Simulation summary

| Compound | Space group | Theory | Result |
|---|---|---|---|
| Rh3Zn | P63/mmc | r²SCAN | unit cell volume (8 atoms) 109.2 Å³; volume per atom 13.65 Å³ |
| Ga₂NAs | #156 | PET-MAD-S 1.6 (machine-learned potential) | unit cell volume 66.74 Å³; number of formula units Z 1 |
| Hg₅S₄Se | #44 | r²SCAN | unit cell volume 534.0 Å³; number of atoms in the cell 20 |
| Al₃CuRu | #107 | r²SCAN | unit cell volume 135.2 Å³; number of atoms in the cell 10 |
| VTi₃N₄ | #65 | GFN1-xTB (tight binding) | unit cell volume 136.5 Å³; number of formula units Z 2; volume per atom 8.530 Å³ |
| InCu₇ | #225 | PET-OMAD-S (machine-learned potential) | unit cell volume 402.1 Å³; number of atoms in the cell 32 |
| Sn₄Ir₅Os₄Hf₇ | #160 | PBE | unit cell volume (hexagonal axes, Z = 3) 1118 Å³ |
| AlGaNb₂Ti₄H₂ | #38 | PBEsol | unit cell volume (20 atoms) 266.8 Å³ |
| CuTlO | #88 | r2SCAN+U | unit cell volume (48 atoms) 920.6 Å³ |
| Zn₉Fe₃Zr | #12 | r²SCAN | unit cell volume (Z = 2) 369.7 Å³ |
| chalcopyrite ZnGeP2 | I-42d | LDA | unit cell volume 306.9 Å³; number of atoms in the cell 16 |
| GeCl₂F | #139 | PBEsol | unit cell volume 382.6 Å³; number of atoms in the cell 16 |
| Rb3RhH6 | Fm-3m | PET-OMat-S+D3(BJ) (machine-learned potential) | unit cell volume 643.0 Å³; number of formula units Z 4 |
| Mo₅Ta | #65 | r²SCAN | unit cell volume (12 atoms) 191.7 Å³; volume per atom 15.97 Å³ |
| PbSbO₂Br | #63 | PBEsol | unit cell volume 389.0 Å³; number of atoms in the cell 20 |
| HgCd₂Se₂Te | #44 | PET-MAD-S 1.6 (machine-learned potential) | unit cell volume 373.4 Å³; number of atoms in the cell 12; volume per atom 31.12 Å³ |
| wolframite-type NbScO₄ | #13 | r²SCAN | unit cell volume 139.7 Å³; number of formula units Z 2; volume per atom 11.64 Å³ |
| Si₈Te₇Se | #160 | r2SCAN+rVV10 | unit cell volume (hexagonal axes) 1174 Å³; number of formula units Z 3 |
| NbNi2 | Immm | PET-OMat-S (machine-learned potential) | unit cell volume 78.98 Å³; number of formula units Z 2 |
| NaCl-type TlBr | - | PBEsol | unit cell volume 282.2 Å³; number of formula units Z 4 |
| GaAl2Bi3 | Pmn21 | r²SCAN | unit cell volume (Z = 2) 387.0 Å³ |
| Ru₄GeP | #99 | r²SCAN | unit cell volume 84.60 Å³; number of formula units Z 1 |
| AlZn₂ | #164 | r2SCAN+rVV10 | unit cell volume 44.25 Å³; number of atoms in the cell 3; volume per atom 14.75 Å³ |
| ZnCd₄SeTe₄ | #119 | vdW-DF2 | unit cell volume 729.4 Å³; number of formula units Z 2; volume per atom 36.47 Å³ |